DFT results

| Formula | Space group | Case | Method | Remark | Result | measured |
|---|---|---|---|---|---|---|
| OsSbSe | P21/c, monoclinic | - | r2SCAN meta-GGA | - | mass density 10.74 g/cm³; E_compound − E_competing phases -71 meV/atom; E_coh per atom 4.64 eV per atom | density = 10.89 g/cm³ (arsenopyrite type, 298 K, X-ray density) |
| Cs6P4V | P63mc, hexagonal | - | r2SCAN+rVV10 | - | mean Bader basin volume V_Bader of Cs 39.6 Å^3; mean Bader basin volume V_Bader of V 11.3 Å^3; mean Bader basin volume V_Bader of P 39.7 Å^3 | - |
| F8HgO2V2 | P-1, triclinic | - | r2SCAN+rVV10 | - | Hg 5d orbital occupancy per atom 9.9; centre of gravity of the occupied Hg 5d states with respect to the top of the valence band -3.28 eV; V 3d orbital occupancy per atom 2.8; centre of gravity of the occupied V 3d states with respect to the top of the valence band -2.80 eV; O 2p orbital occupancy per atom 4.3; centre of gravity of the occupied O 2p states with respect to the top of the valence band -1.19 eV | - |
| gold oxychloride | R-3, rhombohedral | - | r2SCAN meta-GGA | - | second-order elastic constant C15 -2.2 GPa | - |
| AuGe4Te5 | I4/mmm | - | r2SCAN+rVV10 | - | CIELAB lightness L* 91; redness (a*) 1; yellowness (b*) 0.00; C*ab 1 | - |
| O15Pd5Sr6 | C2, monoclinic | - | r2SCAN meta-GGA | - | compression modulus 99 GPa | - |
| Zn2Fe3VO8 | C2/m | - | r2SCAN+U shifted to the HSE06 gap | - | refractive index at 589 nm at 46° to the c axis 2.32; refractive index n along [010] at λ = 589 nm 2.43; RI at 589 nm (vibration direction 11° from a) 3.15 | - |
| Bi2K5Rb | P3m1, trigonal | - | r2SCAN+rVV10 | - | average Bader charge of Rb 0.66 e; average Bader charge of K 0.70 e; average Bader charge of Bi -2.07 e | - |
| Rb2PbCe2S6 | C2/m | - | r2SCAN+rVV10 | - | Vzz(Ce) 6.04 ×10²¹ V/m²; EFG asymmetry (Ce) 0.14 | - |
| B15BaK7O30Y2 | R32, rhombohedral | Be at the B position (Be_B), 9d site (0.75, 0, 0) | r2SCAN with HSE06 band edges | further charges may be stable | trap level Et − Ev (0/-1) 2.42 eV; trap depth Ec − Et (0/-1) 3.75 eV | - |
| norsethite barium magnesium carbonate | R-3m, rhombohedral | hole-type charge carriers | HSE06+SOC | - | S (900 K, doping 1e+18 cm⁻³) 741 μV/K; S (900 K, doping 1e+19 cm⁻³) 543 μV/K; S (900 K, doping 1e+20 cm⁻³) 346 μV/K; S (900 K, doping 1e+21 cm⁻³) 162 μV/K | - |
| tetragonal tantalum arsenide (001)/hexagonal vanadium phosphide (10-10) junction | - | - | r2SCAN+rVV10 | - | interface separation energy 1.46 J/m^2; shortest nearest-neighbor distance across the interface 2.31 Å; ΔΦ (film relative to the substrate) -0.513 eV | - |
| ZrPtCu | I4mm | - | r2SCAN meta-GGA | - | EFG asymmetry (Zr) 0.00; Vzz(Cu) -1.42 ×10²¹ V/m²; EFG asymmetry (Cu) 0.00 | - |
| Si-wadeite (potassium tetrasilicate) | - | - | revTPSS | - | formation enthalpy -2.68 eV per atom | K2Si4O9 (phase not stated): formation enthalpy = -1035 kcal/mol (298 K, crystalline, from the elements) |
| La2Ni4PdGa3 | P-4m2 | - | r2SCAN meta-GGA | - | worst-axis ρ0λ 21.6 ×10⁻¹⁶ Ω m²; current spin polarization 23 % | - |
| C2Mn4Mo | C2/c, monoclinic | - | r2SCAN meta-GGA | - | compression modulus 146 GPa | - |
| BaZnAl4Si2 | R-3m | - | r2SCAN meta-GGA | - | net magnetization 0.00 Bohr magnetons per atom | - |
| CoCuY2 | Amm2, orthorhombic | - | r2SCAN meta-GGA | - | second-order elastic constant C11 101 GPa; second-order elastic constant C12 57.7 GPa; second-order elastic constant C13 62.1 GPa; second-order elastic constant C22 92.1 GPa; second-order elastic constant C23 43.6 GPa; second-order elastic constant C33 91.2 GPa | - |
| BrFOSn2 | Cmme, orthorhombic | (110) face, film thickness 7.7 Å | DFT (PBEsol) | - | theoretical band gap Eg 1.75 eV | - |
| KO12P3Sn4 | R3c, rhombohedral | - | r2SCAN meta-GGA | - | compression modulus 15 GPa | - |
| As2CuLi | Pna21, orthorhombic | - | HSE06 hybrid DFT | - | formation enthalpy -0.34 eV per atom | - |
| CaHNaO4Si | P21, monoclinic | hole-type charge carriers | HSE06+SOC | The holes are so heavy that they may hop rather than move in bands, which the calculation assumes | maximum power factor divided by relaxation time at room temperature 14 ×10¹⁰ W/(m K² s); maximum power factor divided by relaxation time at 600 K 18 ×10¹⁰ W/(m K² s); maximum power factor divided by relaxation time at 900 K 17 ×10¹⁰ W/(m K² s) | - |
| Br5ClGeRb2 | I4mm, tetragonal | - | r2SCAN+rVV10 | - | distance between the nearest germanium and chlorine atoms 2.31 Å; distance between the nearest germanium and bromine atoms 2.49 Å; distance between the nearest rubidium and bromine atoms 3.64 Å | - |
| As2Be2O7 | C2/c, monoclinic | - | r2SCAN shifted to the HSE06 gap | - | n(0) 1.71; electronic dielectric constant 2.91; n at 589 nm 1.72; birefringence Δn at long wavelengths 0.029; 589 nm birefringence 0.030; Abbe coefficient 60 | - |
| I6InPbTi | P1, triclinic | - | r2SCAN+U+rVV10 | - | site-projected magnetic moment of Ti 0.96 μB | - |
| CaGeN4SiZn | I-4, tetragonal | (001) biaxial strain, ε = -1% | HSE06 hybrid DFT | - | out-of-plane strain normal to (001) 1.804 % | - |
| V4WZr | F-43m, cubic | - | r2SCAN meta-GGA | - | site-projected magnetic moment of Zr 0.03 μB; site-projected magnetic moment of V 0.07 μB | - |
| lanthanum oxyorthosilicate | C2/c, monoclinic | - | r2SCAN meta-GGA | - | conduction-band Fröhlich electron–phonon coupling constant 3.98; stabilisation energy of the electron polaron 211 meV; hole–LO-phonon Fröhlich coupling αh 8.39; mean longitudinal optical phonon energy 50 meV | - |
| m-hafnium dioxide | - | Y-La pair (Y_Hf–La_Hf) | PBE0 | - | E_bind for (La_Hf–Y_Hf)^-2 from La_Hf^-1 + Y_Hf^-1 (> 0 is attractive) -0.15 eV | - |
| TaP | I41md | - | r2SCAN meta-GGA | - | average volume per atom 15.8 Å^3/atom | - |
| B2Ce | P6/mmm, hexagonal | - | r2SCAN meta-GGA | - | mass density 7.25 g/cm³; E_compound − E_competing phases 22 meV/atom; E_coh per atom 5.98 eV per atom; DOS at the Fermi level 0.61 per eV per atom | - |
| PtSbSi | Pbca, orthorhombic | Sn at the Sb position (Sn_Sb), growth conditions giving the lowest defect formation energy | r2SCAN with HSE06 band edges | - | defect formation energy of the 0 charge state for EF at the valence band edge 0.41 eV; defect formation energy of the -1 charge state for EF at the valence band edge 0.41 eV | - |